Task: estimate the HISS result for Pu2Pt2Ga (space group P4/mbm) (remark: not the ground state).
Answer: magnetic moment 10.20 μB/formula unit

Task: estimate the r2SCAN+rVV10 result for the lanthanum europium iodide LaEuI4 (space group C2/c, #15).
Answer: magnetic moment 0.00 μB/formula unit

Q: What does r2SCAN give for LaTcO2N (space group P212121, #19)?
A: The magnetic moment is 0.00 μB/formula unit.

Q: What does PBEsol give for NiCo6Pt (space group P-6m2)?
A: The magnetic moment is 10.86 μB/formula unit.

Q: What does r2SCAN give for the gadolinium nickel boride GdNi4B (space group P6/mmm, #191)?
A: The magnetic moment is 7.04 μB/formula unit.

Task: estimate the r2SCAN result for the V-Ni-Pt compound VNi2Pt2 (space group C2/c, #15).
Answer: magnetic moment 0.01 μB/formula unit

Q: What does PBEsol give for the magnesium chromium tin oxide MgCr2SnO6 (space group R3, #146) (remark: another spin order may be lower)?
A: The magnetic moment is 6.0 μB/formula unit.

Task: estimate the r2SCAN result for the Mn-Co compound Mn4Co3 (space group I4/mmm, #139).
Answer: magnetic moment 0.00 μB/formula unit

Q: What does r2SCAN give for the nickel gallium selenide NiGa2Se4 (space group P-3m1, #164)?
A: The magnetic moment is 0.00 μB/formula unit.

Task: estimate the HSE06+D3 result for AsSeO4F3 (space group P212121, #19).
Answer: magnetic moment 0.00 μB/formula unit

Q: What does vdW-DF3-opt2 give for the sodium copper aluminum phosphide Na2CuAlP2 (space group Ibam, #72)?
A: The magnetic moment is 0.00 μB/formula unit.

Task: estimate the r2SCAN+rVV10 result for the cobalt manganese niobium oxide CoMn2NbO6 (space group P1, #1) (remark: another spin order may be lower).
Answer: magnetic moment 2.0 μB/formula unit

Q: What does r2SCAN+U give for CuFeF6 (space group P42/n)?
A: The magnetic moment is 3.00 μB/formula unit.

Task: estimate the r2SCAN+rVV10 result for AgInTe (space group Pnma).
Answer: magnetic moment 0.00 μB/formula unit

Task: estimate the r2SCAN result for the silver gallium chromium sulfide AgGaCr4S8 (space group F-43m, #216).
Answer: magnetic moment 0.00 μB/formula unit

Task: estimate the r2SCAN result for fluorite europium(II) fluoride.
Answer: magnetic moment 7.00 μB/formula unit

Task: estimate the PBE result for MnFeAl2F10 (space group C2/m) (remark: another spin order may be lower).
Answer: magnetic moment 9.00 μB/formula unit

Task: estimate the AM05+SOC result for the Lu-Co-Cu compound Lu5Co4Cu (space group P4/mmm, #123) (remark: another spin order may be lower).
Answer: magnetic moment 0.73 μB/formula unit

Q: What does r2SCAN+U+rVV10 give for the strontium nickel bromide Sr2NiBr6 (space group P21/c, #14)?
A: The magnetic moment is 0.00 μB/formula unit.

Task: estimate the r2SCAN+rVV10 result for cesium cyanide (space group R3m, #160).
Answer: magnetic moment 0.00 μB/formula unit

Task: estimate the r2SCAN result for the Nb-V-Au compound NbV5Au2 (space group P-4m2, #115).
Answer: magnetic moment 0.00 μB/formula unit

Q: What does r2SCAN+rVV10 give for cadmium indium sulfide (space group Fd-3m, #227)?
A: The magnetic moment is 0.00 μB/formula unit.

Task: estimate the LAK result for the barium cerium molybdenum oxide Ba2CeMoO6 (space group P4/mmm, #123) (remark: another spin order may be lower).
Answer: magnetic moment 2.00 μB/formula unit

Task: estimate the vdW-DF-C09 result for full-Heusler TaCo2Sn (remark: doubtful: the smearing may have much effect on the result).
Answer: magnetic moment 1.29 μB/formula unit

Task: estimate the r2SCAN+rVV10 result for PbTiGe4O12 (space group P-31m, #162).
Answer: magnetic moment 0.00 μB/formula unit

Q: What does r2SCAN+rVV10 give for KCoO2 (space group R-3m)?
A: The magnetic moment is 0.00 μB/formula unit.

Q: What does r2SCAN+rVV10 give for half-Heusler LuNiBi (space group F-43m)?
A: The magnetic moment is 0.00 μB/formula unit.

Task: estimate the r2SCAN result for the zirconium gallium sulfide Zr4Ga2S (space group Pbam, #55).
Answer: magnetic moment 0.00 μB/formula unit

Q: What does sX-LDA give for CaSc2FeSe6 (space group R-3) (remark: another spin order may be lower)?
A: The magnetic moment is 5.48 μB/formula unit.

Task: estimate the PBE+U result for the praseodymium aluminum carbide Pr3AlC (space group Pm-3m, #221) (remark: another spin order may be lower).
Answer: magnetic moment 6.32 μB/formula unit

Task: estimate the MS-PBEl result for Re7Fe (space group Fm-3m) (remark: another spin order may be lower).
Answer: magnetic moment 1.39 μB/formula unit

Task: estimate the r2SCAN result for GaSn8Ge (space group P1).
Answer: magnetic moment 0.00 μB/formula unit